Simulation summary

| Crystal | Symmetry | Theory | C_v(50 K) [J/(mol K)] | C_v(100 K) [J/(mol K)] | C_v(200 K) [J/(mol K)] | C_v(298 K) [J/(mol K)] | C_v(600 K) [J/(mol K)] | C_v(1000 K) [J/(mol K)] | measured |
|---|---|---|---|---|---|---|---|---|---|
| iron telluride (FeTe) | No. 67 | r2SCAN+rVV10 | 18.4 | 34.2 | 44.8 | 47.4 | 49.2 | 49.6 | - |
| beta-GeSe2 | P21/c | r2SCAN+rVV10 | 28.8 | 48.6 | 65.1 | 70.2 | 73.5 | 74.4 | GeSe2 (phase not stated): heat capacity 17.007 cal/(mol K) (298 K) |
| Al4CON2 | No. 121 | r2SCAN | 4.0 | 26.4 | 84.0 | 124.8 | 174.4 | 189.6 | - |
| SrGeRuO5 | No. 15 | r2SCAN | 22.4 | 63.2 | 120.0 | 150.4 | 183.2 | 193.6 | - |